{"formula": "amorphous PSeS (atomic ratio P:Se:S = 10:77:13)", "xc": "r2SCAN+rVV10", "remark": "a learned potential made the glass", "average P Born effective charge Z* [e]": 1.75, "average S Born effective charge Z* [e]": -0.72, "average Se Born effective charge Z* [e]": -0.10}
{"formula": "amorphous Al54B26Si20 oxide", "xc": "r2SCAN+rVV10", "remark": "a learned potential made the glass", "average Al Born effective charge Z* [e]": 2.76, "average B Born effective charge Z* [e]": 2.17, "average O Born effective charge Z* [e]": -1.68, "average Si Born effective charge Z* [e]": 3.20}
{"formula": "amorphous Si66Al34 oxynitride with 45% N", "xc": "r2SCAN+rVV10", "remark": "a learned potential made the glass", "average Al Born effective charge Z* [e]": 2.80, "average N Born effective charge Z* [e]": -2.23, "average O Born effective charge Z* [e]": -1.90, "average Si Born effective charge Z* [e]": 3.19}
{"formula": "amorphous Hf–Sr–O–N (27.9 at.% Hf, 10.9 at.% Sr, 50.2 at.% O and 11 at.% N)", "xc": "r2SCAN+rVV10", "remark": "a learned potential made the glass", "average Hf Born effective charge Z* [e]": 4.57, "average N Born effective charge Z* [e]": -2.98, "average O Born effective charge Z* [e]": -2.46, "average Sr Born effective charge Z* [e]": 2.62}
{"formula": "amorphous Hf–Al–O–N (34.7 at.% Hf, 3.9 at.% Al, 33.8 at.% O and 27.6 at.% N)", "xc": "r2SCAN+rVV10", "remark": "a learned potential made the glass", "average Al Born effective charge Z* [e]": 2.88, "average Hf Born effective charge Z* [e]": 4.86, "average N Born effective charge Z* [e]": -3.24, "average O Born effective charge Z* [e]": -2.67}
{"formula": "amorphous SiAsSe (atomic ratio Si:As:Se = 36:28:36)", "xc": "r2SCAN+rVV10", "remark": "a learned potential made the glass", "average As Born effective charge Z* [e]": -0.36, "average Se Born effective charge Z* [e]": -1.35, "average Si Born effective charge Z* [e]": 1.64}
{"formula": "amorphous Ge38As29Se33", "xc": "r2SCAN+rVV10", "remark": "a learned potential made the glass", "average As Born effective charge Z* [e]": -0.32, "average Ge Born effective charge Z* [e]": 1.79, "average Se Born effective charge Z* [e]": -1.82}
{"formula": "amorphous Al33.9Ti5.1O61", "xc": "r2SCAN+rVV10", "remark": "a learned potential made the glass", "average Al Born effective charge Z* [e]": 2.85, "average O Born effective charge Z* [e]": -1.93, "average Ti Born effective charge Z* [e]": 4.14}
{"formula": "amorphous Ge9Se91", "xc": "r2SCAN+rVV10", "remark": "a learned potential made the glass", "average Ge Born effective charge Z* [e]": 2.38, "average Se Born effective charge Z* [e]": -0.24}
{"formula": "amorphous As2TeSe2", "xc": "r2SCAN+rVV10", "remark": "a learned potential made the glass", "average As Born effective charge Z* [e]": 1.49, "average Se Born effective charge Z* [e]": -1.25, "average Te Born effective charge Z* [e]": -0.47}
{"formula": "amorphous SiN1.083 (density 2.982 g/cm³)", "xc": "r2SCAN+rVV10", "remark": "a learned potential made the glass", "average N Born effective charge Z* [e]": -2.69, "average Si Born effective charge Z* [e]": 2.92}
{"formula": "amorphous Al54B46 oxide", "xc": "r2SCAN+rVV10", "remark": "a learned potential made the glass", "average Al Born effective charge Z* [e]": 2.79, "average B Born effective charge Z* [e]": 2.21, "average O Born effective charge Z* [e]": -1.68}
{"formula": "amorphous GaGeSe (atomic ratio Ga:Ge:Se = 29:38:33)", "xc": "r2SCAN+rVV10", "remark": "a learned potential made the glass", "average Ga Born effective charge Z* [e]": 2.26, "average Ge Born effective charge Z* [e]": 0.30, "average Se Born effective charge Z* [e]": -2.35}
{"formula": "amorphous Ti61Ta28Nb6Ba5 oxide", "xc": "r2SCAN+rVV10", "remark": "a learned potential made the glass", "average Ba Born effective charge Z* [e]": 3.00, "average Nb Born effective charge Z* [e]": 6.48, "average O Born effective charge Z* [e]": -2.57, "average Ta Born effective charge Z* [e]": 6.37, "average Ti Born effective charge Z* [e]": 5.14}
{"formula": "amorphous In26.8Ge11O62.2", "xc": "r2SCAN+rVV10", "remark": "a learned potential made the glass", "average Ge Born effective charge Z* [e]": 3.45, "average In Born effective charge Z* [e]": 3.31, "average O Born effective charge Z* [e]": -2.04}
{"formula": "amorphous Si21.7Ga13.9O64.3", "xc": "r2SCAN+rVV10", "remark": "a learned potential made the glass; the cells have voids", "average Ga Born effective charge Z* [e]": 2.73, "average O Born effective charge Z* [e]": -1.68, "average Si Born effective charge Z* [e]": 3.23}